Calculations on AlHfZr4N6 (C2/m, No. 12) with PET-OMat-S (machine-learned potential) yield a unit cell volume of 312.0 Å³ and a number of formula units Z of 2.
With DFT-r2SCAN, we obtain for SrGeSe2 (Pmc21) a unit cell volume of 211.3 Å³ and a number of formula units Z of 2.
Calculations on Rh7Au (Fm-3m, No. 225) with mBEEF yield a unit cell volume (Z = 4) of 444.3 Å³ and a volume per atom of 13.88 Å³.
With DFT-r2SCAN, we obtain for YAlGeO5 (Pbam) a unit cell volume of 338.6 Å³, a number of formula units Z of 4 and a volume per atom of 10.58 Å³.
Calculations on AlH3 (R-3c, No. 167) with DFT-HSE06 yield a unit cell volume (hexagonal axes) of 199.2 Å³ and a number of atoms in the cell of 24.
Calculations on L12 Cu3Au with DFT-HSE06 yield a unit cell volume of 53.64 Å³ and a number of atoms in the cell of 4.
Calculations on ZrY2P3 (I4/mmm, No. 139) with rev-vdW-DF2 yield a unit cell volume of 250.0 Å³ and a number of atoms in the cell of 12.
Calculations on Al5V2Ge5 (Cmcm, No. 63) with DFT-r2SCAN yield a unit cell volume (48 atoms) of 785.3 Å³ and a volume per atom of 16.36 Å³.
With SevenNet-0 (machine-learned potential), we obtain for alpha-cristobalite GeO2 (P41212) a unit cell volume (12 atoms) of 189.0 Å³ and a volume per atom of 15.75 Å³.
Calculations on tetragonal rutile VO2 with PET-OMAD-S (machine-learned potential) yield a unit cell volume of 56.99 Å³ and a number of formula units Z of 2.
With DFT-r2SCAN, we obtain for Hf3UC4 (R-3m, No. 166) a unit cell volume (hexagonal axes) of 317.8 Å³ and a number of formula units Z of 3.
With DFT-r2SCAN, we obtain for GeSi5 (R32, No. 155) a unit cell volume (hexagonal axes, Z = 6) of 739.1 Å³ and a volume per atom of 20.53 Å³.